Task: estimate the r²SCAN+U result for CrInMgO4 in No. 91 (at T = 300 K).
Answer: median heat-carrier MFP 300 nm, median heat-carrier speed 3.5 km/s and median phonon scattering time for heat-carrying modes 63 ps

Task: estimate the r²SCAN+U result for Sn2NiBa3O9 in No. 164 (at T = 300 K).
Answer: median heat-carrier MFP 26 nm, median heat-carrier speed 3.0 km/s and median phonon scattering time for heat-carrying modes 7.5 ps

Q: What does DFT (r2SCAN) give for Hf2CuLaN4 in No. 63 (at T = 300 K)?
A: The median heat-carrier MFP is 19 nm, the median heat-carrier speed is 2.8 km/s and the median phonon scattering time for heat-carrying modes is 7.1 ps.

Task: estimate the r²SCAN+rVV10 result for GeSiTe3 in P-31m (at 600 K).
Answer: median heat-carrier MFP 15 nm, median heat-carrier speed 1.8 km/s and median phonon scattering time for heat-carrying modes 7.8 ps

Q: What does DFT (r2SCAN) give for Rh2FeSe4 in No. 12 (at T = 600 K)?
A: The median heat-carrier MFP is 6.3 nm, the median heat-carrier speed is 2.3 km/s and the median phonon scattering time for heat-carrying modes is 2.6 ps.

Q: What does r²SCAN+rVV10 give for AgIn5Se8 in P-42m (at 600 K)?
A: The median heat-carrier MFP is 8.6 nm, the median heat-carrier speed is 1.4 km/s and the median phonon scattering time for heat-carrying modes is 5.8 ps.

Task: estimate the r²SCAN+rVV10 result for Sr4TeSe3 in No. 13 (at T = 300 K).
Answer: median heat-carrier MFP 38 nm, median heat-carrier speed 2.0 km/s and median phonon scattering time for heat-carrying modes 17 ps

Task: estimate the DFT (r2SCAN) result for Al4C2SeS in No. 82 (at T = 600 K).
Answer: median heat-carrier MFP 66 nm, median heat-carrier speed 3.9 km/s and median phonon scattering time for heat-carrying modes 15 ps

Task: estimate the DFT (r2SCAN) result for SnMgCa in No. 129 (at T = 300 K).
Answer: median heat-carrier MFP 25 nm, median heat-carrier speed 2.3 km/s and median phonon scattering time for heat-carrying modes 12 ps

Q: What does DFT (r2SCAN) give for Mn2GeS4 in No. 62 (at T = 600 K)?
A: The median heat-carrier MFP is 16 nm, the median heat-carrier speed is 2.6 km/s and the median phonon scattering time for heat-carrying modes is 5.0 ps.

Task: estimate the DFT (r2SCAN) result for ZrPO4 in Cm (at 600 K).
Answer: median heat-carrier MFP 12 nm, median heat-carrier speed 3.3 km/s and median phonon scattering time for heat-carrying modes 3.1 ps

Q: What does DFT (r2SCAN) give for Sn4Ni3 in No. 12 (at T = 300 K)?
A: The median heat-carrier MFP is 26 nm, the median heat-carrier speed is 2.3 km/s and the median phonon scattering time for heat-carrying modes is 10 ps.

Task: estimate the r²SCAN+rVV10 result for CdZnTe2 in P3m1 (at 300 K).
Answer: median heat-carrier MFP 59 nm, median heat-carrier speed 1.6 km/s and median phonon scattering time for heat-carrying modes 35 ps

Q: What does DFT (r2SCAN) give for hexagonal promethium oxide (at T = 600 K)?
A: The median heat-carrier MFP is 6.1 nm, the median heat-carrier speed is 3.1 km/s and the median phonon scattering time for heat-carrying modes is 2.2 ps.

Task: estimate the r²SCAN+rVV10 result for GaBiSr2S5 in No. 36 (at T = 300 K).
Answer: median heat-carrier MFP 21 nm, median heat-carrier speed 1.9 km/s and median phonon scattering time for heat-carrying modes 10 ps

Q: What does r²SCAN+U give for MnTe2O5 in Pbcn (at 300 K)?
A: The median heat-carrier MFP is 19 nm, the median heat-carrier speed is 2.0 km/s and the median phonon scattering time for heat-carrying modes is 9.1 ps.